First-principles data

| compound | space group | method | result |
|---|---|---|---|
| Sr<sub>2</sub>OsO<sub>5</sub>(OH) | P1 | r2SCAN shifted to the HSE06 gap | computed energy difference ΔE (absorption onset minus band gap) 0.05 eV; lowest photon energy with direct absorption coefficient α<sub>dir</sub> ≥ 10 μm⁻¹ 2.41 eV; α<sub>direct</sub> at λ = 589 nm 2.0 per μm; maximum theoretical PV efficiency for a 0.5-micrometer-thick absorber (direct absorption only) 20.5 % |
| KC<sub>6</sub>HO<sub>4</sub>Cl<sub>2</sub>·2H<sub>2</sub>O | P2<sub>1</sub>/c | r2SCAN+rVV10 shifted to the HSE06 gap | refractive index at 589 nm nearly parallel to a* 2.23; n<sub>b</sub>(589 nm) 2.24; principal index of refraction at λ = 589 nm with vibration direction 3° from c 2.68 |